{"formula": "TiP-type HfAs", "sg": "P63/mmc", "xc": "PET-OMat-S (machine-learned potential)", "volume of the conventional unit cell [Å³]": 160.1, "number of atoms in the cell": 8}
{"formula": "RbFeSe2", "sg": "I-4m2", "xc": "DFT-HSE06", "remark": "not the ground state; doubtful: it relaxed to a cell whose proportions differ from the given one's by over 8%", "unit cell volume [Å³]": 229.9, "number of atoms in the cell": 8}
{"formula": "Zr2CoZn", "sg": "P4/mmm", "xc": "DFT-HSE06", "remark": "not the ground state; doubtful", "unit cell volume [Å³]": 68.19, "number of formula units Z": 1}
{"formula": "HgZn6Te7", "sg": "I-4m2", "xc": "Stillinger-Weber (force field)", "cell volume V [Å³]": 814.8, "number of atoms in the cell": 28}
{"formula": "Hf5ZrTi3", "sg": "P6_3/mcm", "xc": "DFT-r2SCAN", "volume of the unit cell (18 atoms) [Å³]": 373.7}
{"formula": "Ba4SSe3", "sg": "R-3m", "xc": "DFT-r2SCAN", "unit cell volume (hexagonal axes) [Å³]": 858.9, "number of atoms in the cell": 24, "volume per atom [Å³]": 35.79}
{"formula": "Fe2AsPSe2", "sg": "P2_1", "xc": "DFT-HSE06", "unit cell volume [Å³]": 177.1, "number of atoms in the cell": 12, "volume per atom [Å³]": 14.76}
{"formula": "SrAgAuSiTe3Se", "sg": "P1", "xc": "SG4", "unit cell volume [Å³]": 225.0, "number of atoms in the cell": 8}
{"formula": "Mg2HgIn2Pb", "sg": "Pm", "xc": "MACE-MPA-0 (machine-learned potential)", "conventional cell volume [Å³]": 305.1, "number of formula units Z": 2}
{"formula": "Hf2AsTe", "sg": "P6_3/mmc", "xc": "DFT-r2SCAN", "unit cell volume [Å³]": 175.9, "number of formula units Z": 2, "volume per atom [Å³]": 21.99}
{"formula": "Sr2BiNbO6", "sg": "P21/c", "xc": "DFT-r2SCAN", "volume of the conventional unit cell [Å³]": 293.6, "number of atoms in the cell": 20, "volume per atom [Å³]": 14.68}
{"formula": "Ir2ZnAl", "sg": "Fm-3m", "xc": "DFT (LDA)", "unit-cell volume [Å³]": 210.8, "number of atoms in the cell": 16}
{"formula": "Ca4InGeN2", "sg": "Amm2", "xc": "DFT-r2SCAN", "unit cell volume [Å³]": 331.0, "number of formula units Z": 2}
{"formula": "Zr2Mo2SiGe", "sg": "P21/m", "xc": "MACE-MPA-0 (machine-learned potential)", "cell volume V [Å³]": 207.5, "number of atoms in the cell": 12}
{"formula": "Rh4Zn3Ga", "sg": "P4/mmm", "xc": "DFT-r2SCAN", "conventional cell volume [Å³]": 106.5, "number of formula units Z": 1}
{"formula": "TaNbAsP", "sg": "Cm", "xc": "PET-MAD-S 1.6 (machine-learned potential)", "volume of the conventional unit cell (16 atoms) [Å³]": 266.6}